Calculated properties

We ran rev-vdW-DF2 on CSe (space group Pnma, No. 62) (at a pressure of 1 GPa) and found that its electron effective mass is 0.92 electron masses.
When Cu2AlF6 (space group Pnnm, No. 58) is calculated with r2SCAN+U, the field gradient Vzz (Cu) is -11.5 ×10²¹ V/m², the field gradient's asymmetry (Cu) is 0.04, the quadrupole coupling size (Cu) is 61.1 MHz, the highest NQR line (Cu) is 30.6 MHz, the field gradient Vzz (Al) is 0.46 ×10²¹ V/m² and the field gradient's asymmetry (Al) is 0.12.
We ran r2SCAN+rVV10 on Cs2CeTm2S6 (space group C2/m) and found that its field gradient Vzz (Cs) is -13.8 ×10²¹ V/m², its field gradient's asymmetry (Cs) is 0.01, its quadrupole coupling size (Cs) is 1.15 MHz, its highest NQR line (Cs) is 0.246 MHz, its field gradient Vzz (Ce) is 7.87 ×10²¹ V/m² and its field gradient's asymmetry (Ce) is 0.00.
We ran r2SCAN+rVV10 on Hg2Tl6Te3 (space group P-1, No. 2) and found that its interband onset is 0.42 eV, its sunlight absorbed by an opaque piece is 46 %, its daylight through a 10 nm film is 16 %, its width of hyperbolic range is 0.00 eV and its mean interband ε2 from 800 to 2500 nm is 15.
We ran r2SCAN on CaAuAs (space group P63/mmc, No. 194) and found that its volume is 22 Å³ per atom.
We ran r2SCAN on a neutral vanadium monovacancy in YVB4 (space group Pbam, No. 55) (μ_V at the V-rich limit) and found that its formation energy is 4.3 eV.
We ran r2SCAN with HSE06 band edges on Ru on Ti's site in Pb2ZrTiO6 (space group R3m) (in the growth that favours it most) and found that its formation energy with Fermi level in mid gap is 0.49 eV.
When Co2Fe3Nb(PO4)6 (space group R3, No. 146) is calculated with r2SCAN+U, the elastic constant (C15) is -2.0 GPa.
We ran r2SCAN+rVV10 on MnPdO6 (space group P1) and found that its elastic constant (C11) is 49.0 GPa, its elastic constant (C12) is 23.6 GPa, its elastic constant (C13) is 31.3 GPa, its elastic constant (C22) is 139 GPa, its elastic constant (C23) is 64.6 GPa and its elastic constant (C33) is 146 GPa.
We ran r2SCAN on Zr2Fe3Si4 (space group Cmce, No. 64) and found that its states at the Fermi level is 0.42 per eV per atom.
We ran r2SCAN on GdLiS2 (space group R-3m) and found that its volume is 21 Å³ per atom.
When InSn3Te4 (space group P4/mmm, No. 123) is calculated with r2SCAN, the formation energy is -0.3 eV per atom.
When Sr2GeO4 (space group Fddd, No. 70) is calculated with rigid-ion Morse (force field), the volume is 17 Å³ per atom.
We ran HSE06 on Ra2YRuO6 (space group Fm-3m) and found that its calculated least direct gap is 2.32 eV.
When Ir2In3 (space group P-3m1, No. 164) is calculated with PBEsol, the density of states within about 0.2 eV of the Fermi level is 0.593 states/eV per atom, the shear modulus (Hill average) is 54.18 GPa, the Young's modulus (Hill average) is 145.2 GPa, the elastic constant C11 is 219.0 GPa, the elastic constant C12 is 120.9 GPa and the elastic constant C13 is 100.8 GPa.
We ran PBEsol on Sc2Ti6As3P (space group Amm2, No. 38) and found that its formation energy is -1.0 eV per atom.
We ran r2SCAN on the (0001) face of Au3In2 (space group P-3m1, No. 164) (terminated by In over Au) and found that its surface energy is 0.7 J/m².
We ran r2SCAN on ZrNiZn4 (space group Pmma, No. 51) and found that its field gradient Vzz (Zr) is -2.14 ×10²¹ V/m², its field gradient's asymmetry (Zr) is 0.63, its quadrupole coupling size (Zr) is 9.09 MHz, its highest NQR line (Zr) is 2.56 MHz, its field gradient Vzz (Ni) is 3.82 ×10²¹ V/m² and its field gradient's asymmetry (Ni) is 0.54.
When LiSrGe2 (space group Pnma) is calculated with r2SCAN (remark: metallic, and in good metals electrons carry most of the heat), the bulk over shear modulus is 1.35, the longitudinal sound speed is 4.45 km/s, the transverse sound speed is 2.72 km/s, the mean sound speed is 3.00 km/s, the Debye temperature is 313 K and the minimum lattice thermal conductivity is 0.68 W/(m K).
We ran r2SCAN on PrSeCl (space group P4/nmm, No. 129) and found that its hole mass (harmonic mean over directions) is 0.570 m_e, its shear modulus (Hill average) is 23.98 GPa, its Young's modulus (Hill average) is 64.19 GPa, its elastic constant C11 is 89.62 GPa, its elastic constant C12 is 51.38 GPa and its elastic constant C13 is 46.70 GPa.
We ran r2SCAN on V4Rh3Pt2 (space group C2/m) and found that its magnetic moment is 0.0 μB per atom.
When YCo3Zn2 (space group P6/mmm) is calculated with r2SCAN with spin–orbit coupling, the spin magnetisation is 0.55 T.
We ran r2SCAN on Sr4Zn3Si (space group Pmm2, No. 25) and found that its interband ε2 (0.5 eV) is 62, its interband ε2 (0.75 eV) is 33, its interband ε2 (1 eV) is 19, its interband ε2 (1.25 eV) is 21, its interband ε2 (1.5 eV) is 16 and its interband ε2 (2 eV) is 8.2.
We ran r2SCAN+rVV10 on CsAuSe3 (space group C2/c) (at 300 K) and found that its cubic forces at classical thermal displacements percent of harmonic is 24, its four phonon percent of heat carrying phonons scattering is 19 and its tunnelling percent of conductivity is 19.
When free holes in Mg2C3 (space group C2/m, No. 12) is calculated with r2SCAN with spin–orbit coupling, the highest power factor over relaxation time (with a coefficient of at least 100 microvolt per K, 300 K) is 9.4 ×10¹⁰ W/(m K² s).
We ran r2SCAN on SrCu2Ga2 (space group I4/mmm, No. 139) and found that its states at the Fermi level is 0.44 per eV per atom.
When FeIr3Al4 (space group I4/mmm, No. 139) is calculated with r2SCAN, the mean interband ε2 from 800 to 2500 nm is 8.9.
We ran MACE-MPA-0 (machine-learned potential) on Sr2Au2PAs (space group P-6m2, No. 187) and found that its formation energy is -0.9 eV per atom.
We ran r2SCAN on LaInO3 (space group P63cm, No. 185) and found that its electrons per atom (filled shells, La 5d) is 1.1, its band centre from the valence band top (filled shells, La 5d) is -1.79 eV, its electrons per atom (filled shells, La 4f) is 0.2, its band centre from the valence band top (filled shells, La 4f) is -0.84 eV, its electrons per atom (filled shells, In 5s) is 0.6 and its band centre from the valence band top (filled shells, In 5s) is -4.18 eV.
We ran r2SCAN on WFe2Ni5 (space group I4/mmm, No. 139) and found that its bulk modulus is 223 GPa.
When Sm2MgS4 (space group Fd-3m) is calculated with r2SCAN+rVV10, the formation energy is -2.1 eV per atom.
When electrons in BaSrCaMgSi2O8 (space group P3m1) is calculated with r2SCAN with spin–orbit coupling, the Seebeck coefficient at 600 K (doping 1e+18 per cm³) is -480 μV/K, the Seebeck coefficient at 600 K (doping 1e+19 per cm³) is -285 μV/K, the Seebeck coefficient at 600 K (doping 1e+20 per cm³) is -117 μV/K and the Seebeck coefficient at 600 K (doping 1e+21 per cm³) is -71 μV/K.